Computed values

Compound, Symmetry, Method, Result
NaAlGe, P4/nmm, r²SCAN, Na RMS displacement per axis at 0 K 0.074 Å; Al RMS displacement per axis at 0 K 0.054 Å; Ge RMS displacement per axis at 0 K 0.044 Å
Rb2NaCoC6N6, P21/c, r²SCAN, Rb RMS displacement per axis at 0 K 0.061 Å; Na RMS displacement per axis at 0 K 0.070 Å; Co RMS displacement per axis at 0 K 0.046 Å; C RMS displacement per axis at 0 K 0.069 Å; N RMS displacement per axis at 0 K 0.085 Å
Cd2MgSe2S, Cmc21, r2SCAN+rVV10, Mg RMS displacement per axis at 0 K 0.061 Å; Cd RMS displacement per axis at 0 K 0.047 Å; Se RMS displacement per axis at 0 K 0.046 Å; S RMS displacement per axis at 0 K 0.054 Å
InMg2AgSe4, I-42m, r2SCAN+rVV10, Ag RMS displacement per axis at 0 K 0.055 Å; Mg RMS displacement per axis at 0 K 0.062 Å; In RMS displacement per axis at 0 K 0.043 Å; Se RMS displacement per axis at 0 K 0.047 Å
GdLi3Sb2, P-3m1, r²SCAN, Li RMS displacement per axis at 0 K 0.096 Å; Gd RMS displacement per axis at 0 K 0.037 Å; Sb RMS displacement per axis at 0 K 0.039 Å
Sr6InCrB6O18, R-3, r2SCAN+U, Sr RMS displacement per axis at 0 K 0.040 Å; In RMS displacement per axis at 0 K 0.033 Å; Cr RMS displacement per axis at 0 K 0.036 Å; B RMS displacement per axis at 0 K 0.052 Å; O RMS displacement per axis at 0 K 0.058 Å
caesium ruthenate, Pnma, r²SCAN, Cs RMS displacement per axis at 0 K 0.050 Å; Ru RMS displacement per axis at 0 K 0.044 Å; O RMS displacement per axis at 0 K 0.082 Å
Ni2Ca3O7, Cmc21, r2SCAN+U, Ca RMS displacement per axis at 0 K 0.048 Å; Ni RMS displacement per axis at 0 K 0.035 Å; O RMS displacement per axis at 0 K 0.059 Å
CoNi3F8, C222, r2SCAN+U, Ni RMS displacement per axis at 0 K 0.042 Å; Co RMS displacement per axis at 0 K 0.044 Å; F RMS displacement per axis at 0 K 0.060 Å
Al5O8, P63mc, r²SCAN, Al RMS displacement per axis at 0 K 0.044 Å; O RMS displacement per axis at 0 K 0.050 Å
indium(III) phosphate, Pnma, r²SCAN, In RMS displacement per axis at 0 K 0.036 Å; P RMS displacement per axis at 0 K 0.039 Å; O RMS displacement per axis at 0 K 0.057 Å
AlInO3, R-3, r²SCAN, In RMS displacement per axis at 0 K 0.032 Å; Al RMS displacement per axis at 0 K 0.043 Å; O RMS displacement per axis at 0 K 0.051 Å
β1-ZnNi, -, r²SCAN, Ni RMS displacement per axis at 0 K 0.042 Å; Zn RMS displacement per axis at 0 K 0.040 Å
potassium dibromotetranitroplatinate(IV), P21/c, r²SCAN, K RMS displacement per axis at 0 K 0.066 Å; Pt RMS displacement per axis at 0 K 0.034 Å; N RMS displacement per axis at 0 K 0.059 Å; Br RMS displacement per axis at 0 K 0.051 Å; O RMS displacement per axis at 0 K 0.077 Å
Ba6Sc2W3O18, R-3m, r²SCAN, Ba RMS displacement per axis at 0 K 0.036 Å; Sc RMS displacement per axis at 0 K 0.039 Å; W RMS displacement per axis at 0 K 0.026 Å; O RMS displacement per axis at 0 K 0.058 Å
Cr3NiS6, R-3, r²SCAN, Ni RMS displacement per axis at 0 K 0.049 Å; Cr RMS displacement per axis at 0 K 0.044 Å; S RMS displacement per axis at 0 K 0.049 Å